First-principles data

monoclinic Cr2YbK2CsO8 in Cm
functional: r²SCAN+U
local magnetic moment on Yb: -0.72 μB

monoclinic NpLi2K2O4 in C2/m
functional: r²SCAN+U
local magnetic moment on Np: 2.61 μB

orthorhombic Rh4FeV3 in Pmc21
functional: r2SCAN meta-GGA
local magnetic moment on Fe: 3.11 μB

Cs3NaU3S8 in R-3m
functional: r²SCAN+rVV10
local magnetic moment on U: 1.92 μB

Sr4MgRh3O12 in Im-3m
functional: r2SCAN meta-GGA
local magnetic moment on Rh: 1.00 μB

orthorhombic PtPdCo2 in Cmmm
functional: r2SCAN meta-GGA
local magnetic moment on Co: 2.19 μB
local magnetic moment on Pd: 0.37 μB
local magnetic moment on Pt: 0.39 μB

hexagonal AlGa2Sc6 in P-62m
functional: r2SCAN meta-GGA
local magnetic moment on Ga: -0.06 μB
local magnetic moment on Al: -0.05 μB

orthorhombic MnAg2SbSe4 in Pmn21
functional: r²SCAN+rVV10
local magnetic moment on Mn: 4.08 μB
local magnetic moment on Sb: -0.03 μB